TlPbBr3 (R3c) by r2SCAN+rVV10 shifted to the HSE06 gap → onset of direct absorption at 1 per μm 3.38 eV, calculated onset above band gap 0.04 eV, onset of direct absorption at 10 per μm 3.71 eV, direct absorption at 589 nm 0.00 per μm, efficiency of an ideal solar cell 0.5 μm thick by direct absorption 1.7 %
C12H15N3O4 (P1, triclinic) by r2SCAN+rVV10 shifted to the HSE06 gap → onset of direct absorption at 1 per μm 3.87 eV, calculated onset above band gap 0.05 eV, onset of direct absorption at 10 per μm 4.09 eV, direct absorption at 589 nm 0.00 per μm, efficiency of an ideal solar cell 0.5 μm thick by direct absorption 0.1 %
AlMnGeO5 (Pnnm, orthorhombic) by r2SCAN+U shifted to the HSE06 gap → onset of direct absorption at 1 per μm 3.92 eV, calculated onset above band gap 0.18 eV, onset of direct absorption at 10 per μm 3.93 eV, direct absorption at 589 nm 0.00 per μm, efficiency of an ideal solar cell 0.5 μm thick by direct absorption 0.1 %
VLa2CaO6 (R-3, rhombohedral) by r2SCAN+U shifted to the HSE06 gap → onset of direct absorption at 1 per μm 2.94 eV, calculated onset above band gap 0.09 eV, onset of direct absorption at 10 per μm 2.97 eV, direct absorption at 589 nm 0.00 per μm, efficiency of an ideal solar cell 0.5 μm thick by direct absorption 2.6 %
CoLi2Cs2O4 (P-1, triclinic) by r2SCAN+U shifted to the HSE06 gap → onset of direct absorption at 1 per μm 3.29 eV, calculated onset above band gap 0.04 eV, onset of direct absorption at 10 per μm 3.57 eV, direct absorption at 589 nm 0.00 per μm, efficiency of an ideal solar cell 0.5 μm thick by direct absorption 2.2 %
ordered Hf0.5Zr0.5O2 (I4_1md, tetragonal) by r2SCAN shifted to the HSE06 gap → onset of direct absorption at 1 per μm 6.01 eV, calculated onset above band gap 0.08 eV, onset of direct absorption at 10 per μm 6.25 eV, direct absorption at 589 nm 0.00 per μm, efficiency of an ideal solar cell 0.5 μm thick by direct absorption 0.0 %
U2K2O7 (P2_1/c, monoclinic) by r2SCAN shifted to the HSE06 gap + SOC → onset of direct absorption at 1 per μm 3.47 eV, calculated onset above band gap 0.37 eV, onset of direct absorption at 10 per μm 4.09 eV, direct absorption at 589 nm 0.00 per μm, efficiency of an ideal solar cell 0.5 μm thick by direct absorption 1.6 %
C2H7Cl2MnNO2 (C2/c, monoclinic) by r2SCAN+U+rVV10 shifted to the HSE06 gap → onset of direct absorption at 1 per μm 5.72 eV, calculated onset above band gap 0.41 eV, onset of direct absorption at 10 per μm 6.96 eV, direct absorption at 589 nm 0.00 per μm, efficiency of an ideal solar cell 0.5 μm thick by direct absorption 0.0 %
HfCs2O3 (Cmcm, orthorhombic) by r2SCAN shifted to the HSE06 gap → onset of direct absorption at 1 per μm 5.69 eV, calculated onset above band gap 0.25 eV, onset of direct absorption at 10 per μm 6.28 eV, direct absorption at 589 nm 0.00 per μm, efficiency of an ideal solar cell 0.5 μm thick by direct absorption 0.0 %
C12H8Ag2FeN8 (C2/c, monoclinic) by r2SCAN+rVV10 shifted to the HSE06 gap → onset of direct absorption at 1 per μm 3.16 eV, calculated onset above band gap 0.06 eV, onset of direct absorption at 10 per μm 3.25 eV, direct absorption at 589 nm 0.00 per μm, efficiency of an ideal solar cell 0.5 μm thick by direct absorption 3.0 %
InKS2 (C2/c, monoclinic) by r2SCAN+rVV10 shifted to the HSE06 gap → onset of direct absorption at 1 per μm 3.27 eV, calculated onset above band gap 0.03 eV, onset of direct absorption at 10 per μm 3.99 eV, direct absorption at 589 nm 0.00 per μm, efficiency of an ideal solar cell 0.5 μm thick by direct absorption 2.3 %
SnP4O12 (C2/c, monoclinic) by r2SCAN shifted to the HSE06 gap → onset of direct absorption at 1 per μm 6.23 eV, calculated onset above band gap 0.48 eV, onset of direct absorption at 10 per μm 7.51 eV, direct absorption at 589 nm 0.00 per μm, efficiency of an ideal solar cell 0.5 μm thick by direct absorption 0.0 %